According to r²SCAN+SOC, Mg2Sb2Se3SI2 (space group Cm) has a unit cell volume (20 atoms) of 554.2 Å³.